Q: What does PBEsol give for B2 ScPd?
A: The cell volume V (2 atoms) is 34.86 Å³.

Q: What does optB88-vdW give for trigonal Pb4Cd2Se5Te (No. 164)?
A: The cell volume is 353.1 Å³ and the number of atoms in the cell is 12.

Q: What does PBEsol give for CdSnO3 (R3c)?
A: The unit cell volume (hexagonal axes) is 372.5 Å³ and the number of formula units Z is 6.

Q: What does PET-OMat-S (machine-learned potential) give for rhombohedral tin silicide Sn2Si5 (No. 160)?
A: The unit cell volume (hexagonal axes) is 1028 Å³ and the number of formula units Z is 6.

Q: What does PET-OMat-S (machine-learned potential) give for tetragonal intermetallic TaFePtNi (No. 99)?
A: The volume of the unit cell (Z = 1) is 56.46 Å³.

Q: What does PET-OMAD-S (machine-learned potential) give for NaGe3 (Pm-3m)?
A: The unit cell volume is 74.99 Å³ and the number of atoms in the cell is 4.

Q: What does LDA give for zinc-blende SiGe?
A: The unit-cell volume (8 atoms) is 166.8 Å³.

Task: estimate the PBE result for TlSe-type InGaSe2 (No. 140).
Answer: unit cell volume 429.1 Å³ and number of formula units Z 4

Q: What does PET-OMat-S (machine-learned potential) give for rock-salt silver(I) fluoride (No. 225)?
A: The volume of the conventional unit cell (Z = 4) is 126.5 Å³.

Task: estimate the r²SCAN result for tetragonal lithium gallium aluminum sulfide Li2GaAlS4 (No. 82).
Answer: cell volume V (16 atoms) 318.2 Å³

Q: What does r2SCAN+U give for monoclinic GdYBi22Cu8O48 (No. 5)?
A: The cell volume V (160 atoms) is 2355 Å³.

Q: What does PBEsol give for Mg6AuZn (I4/mmm)?
A: The cell volume V is 317.5 Å³, the number of formula units Z is 2 and the volume per atom is 19.84 Å³.

Q: What does r²SCAN give for BeZn3Se2Te2 (Pmm2)?
A: The volume of the unit cell is 192.7 Å³ and the number of formula units Z is 1.

Q: What does r2SCAN+D3(BJ) give for Sb3AsS3 (R-3m)?
A: The volume of the conventional unit cell (hexagonal axes, Z = 6) is 1050 Å³ and the volume per atom is 25.00 Å³.

Task: estimate the r²SCAN result for trigonal intermetallic InAuPdSn (No. 156).
Answer: unit cell volume (4 atoms) 84.89 Å³ and volume per atom 21.22 Å³

Q: What does GFN1-xTB (tight binding) give for Co3PtSi4 (R3)?
A: The unit cell volume (hexagonal axes) is 301.7 Å³ and the number of atoms in the cell is 24.